Within r²SCAN, tetragonal Ni-Pd compound NiPd4 (space group #139) is found to have a μ_0M of 0.36 T and a P(E_F) of -63 %.
tetragonal Ti-Zn-Al compound Ti5ZnAl2 (space group #139) was studied in r²SCAN, where its μ_0M equals 0.073 T and its P(E_F) equals -15 %.
Within r²SCAN, orthorhombic Ti-Nb-V compound TiNb6V (space group #65) is found to have a μ_0M of 0.034 T and a P(E_F) of -11 %.
Within r²SCAN+U, orthorhombic lanthanum cerium fluoride (LaCeF6) (space group #38) is found to have a μ_0M of 0.11 T.
Within r²SCAN, monoclinic LaScMn2Si2C (space group #8) is found to have a μ_0M of 0.004 T and a P(E_F) of 8 %.
Within r²SCAN, monoclinic lithium calcium platinum oxide (Li3Ca2PtO6) (space group #12) is found to have a μ_0M of 0.087 T and a P(E_F) of -97 %.
Within r²SCAN, rhombohedral Y-Sc compound YSc5 (space group #155) is found to have a μ_0M of 0.30 T and a P(E_F) of -18 %.
Within r²SCAN, tetragonal manganese cobalt silicide (Mn3Co4Si) (space group #139) is found to have a μ_0M of 1.69 T and a P(E_F) of 99 %.